DFT results

crystal	symmetry	system	method	result
YPtAlGe	Cmcm	-	GGA-PBEsol	mass per unit volume 8.383 g cm⁻³; average nearest-neighbour interatomic distance 2.624 angstrom; lattice parameter a 3.928 angstrom; lattice parameter b 18.14 angstrom; c lattice constant 4.266 angstrom; mean bond length between the Y site and its 14 nearest neighbours 3.218 angstrom
BaPb2Te3	Immm	-	HSE	computed direct band gap 1.93 eV; computed Eg (with SOC) 0.91 eV; computed spin-orbit-corrected direct band-gap energy 1.01 eV
Fr2ScAgCl6 (110)	Fm-3m	11.0 Å thin film	HISS+SOC	E_vac − E_CBM 2.93 eV
YCuSi	P6_3/mmc	-	r²SCAN	unscreened plasma energy of the conduction electrons 2.87 eV; smallest principal Drude plasma energy ħω_p 2.14 eV; energy of the lowest-lying plasmon 15.03 eV; localized surface plasmon resonance quality factor −ε1/ε2 at 633 nm 0.63; solar energy absorption of an opaque layer 46 %; luminous transmittance of a 10 nm thick film 47 %
Ba3MgRe2N6	P-3m1	-	r²SCAN	average Bader volume per Ba atom 25.7 Å3; average Bader volume per Mg atom 5.3 Å3; average Bader volume per Re atom 22.7 Å3; average Bader volume per N atom 17.2 Å3
BaRh2Zn	R-3m	-	PET-OMAD-S (machine-learned potential)	mean atomic volume 23.0 Å^3/atom
Mg7Al22O40	Cm	-	r2SCAN+SOC	spin splitting of the valence band 2 meV; conduction-band spin splitting Δc 0.00 meV
LaScCu2As4	P4mm	-	r²SCAN	mean interband ε″ (800–2500 nm) 18